We ran r2SCAN+rVV10 on Tm2(C2O4)3·6H2O in P-1 and found that its unit cell volume is 355.7 Å³ and its number of formula units Z is 1.
When Na2YAgI5Br in No. 1 is calculated with r2SCAN, the unit cell volume is 379.3 Å³ and the number of atoms in the cell is 10.
When Hf5Al3N in No. 193 is calculated with r2SCAN, the unit cell volume (Z = 2) is 317.3 Å³.
When Mg4SSeTe2 in P3m1 is calculated with MACE-MPA-0 (machine-learned potential), the unit cell volume is 237.5 Å³ and the number of formula units Z is 1.
We ran PBEsol on Li2PtO2 in No. 71 and found that its unit cell volume is 103.8 Å³ and its number of formula units Z is 2.
When LaY6LuSi8 in Cm is calculated with PBEsol, the unit cell volume (Z = 2) is 685.9 Å³.
When Ti4VTe8 in No. 166 is calculated with r2SCAN+rVV10, the unit cell volume (hexagonal axes, Z = 3) is 1035 Å³.
We ran HSE06 on Pb5CdS6 in No. 12 and found that its unit cell volume (24 atoms) is 614.4 Å³.
When Zn2SeTe in No. 160 is calculated with SCAN, the unit cell volume (hexagonal axes) is 304.1 Å³ and the number of formula units Z is 3.
When CuGa2Te3I in No. 8 is calculated with r2SCAN+rVV10, the unit cell volume (Z = 2) is 423.6 Å³.
When Cs2HfO3 in No. 63 is calculated with r2SCAN, the unit cell volume is 516.7 Å³ and the number of formula units Z is 4.
We ran MS-B86bl on Mg2GaAl2 in No. 10 and found that its unit cell volume (Z = 1) is 95.23 Å³.
We ran PBEsol on Pt4Pd4Bi in No. 139 and found that its unit cell volume (Z = 2) is 281.9 Å³.
We ran r2SCAN on Nd2Zn6Sn3 in P-62m and found that its unit cell volume is 233.6 Å³ and its number of formula units Z is 1.
When NiMn12Cl26 in P-3 is calculated with r2SCAN+U+rVV10, the unit cell volume (Z = 1) is 864.2 Å³.
We ran r2SCAN on CsPt3In4 in No. 123 and found that its unit cell volume (Z = 1) is 211.9 Å³ and its volume per atom is 26.49 Å³.